- monoclinic Co2Pt3Pd2 [C2/m, no. 12], spins ferromagnetic: WC mean density of states in a window of roughly ±0.4 eV centred on E_F 1.152 states/eV per atom, DOS spin polarization near E_F -39.27 %, largest on-site spin moment 2.016 μB
- monoclinic Y3Zn2CdIn6 [C2/m, no. 12], -1% uniaxial strain along [010]: SOGGA11 mean density of states in a window of roughly ±0.4 eV centred on E_F 0.395 states/eV per atom, ΔE vs. the undeformed cell 0.990 meV per atom, uniaxial stress (tension positive) -0.900 GPa
- tetragonal Fe2TlS2 [I4/mmm, no. 139], Co-for-Fe substitution, 1 in 10: LDA mean density of states in a window of roughly ±0.4 eV centred on E_F 0.603 states/eV per atom
- monoclinic Mg5Rh6Cu [C2/m, no. 12], Au-for-Rh substitution (next to 2 Cu, 6 Mg and 6 Rh), 1 in 12: LDA mean density of states in a window of roughly ±0.4 eV centred on E_F 0.808 states/eV per atom
- orthorhombic Ru3Pd3Al5Sn [Cmm2, no. 35], on the lattice of Ru3Pd3Al5Ga: AM05 mean density of states in a window of roughly ±0.4 eV centred on E_F 0.247 states/eV per atom
- trigonal Hf3RhCu2Al3 [P31m, no. 157], Fe-for-Rh substitution, 1 in 6: r2SCAN+rVV10 mean density of states in a window of roughly ±0.4 eV centred on E_F 0.597 states/eV per atom
- YZr2Cu9 [R-3m], neutral Zr-on-Cu antisite (site 1 of 3), 36-atom cell: PBEsol mean density of states in a window of roughly ±0.4 eV centred on E_F 0.820 states/eV per atom
- trigonal NbW2SnS8 [P3m1, no. 156]: rVV10 mean density of states in a window of roughly ±0.4 eV centred on E_F 0.258 states/eV per atom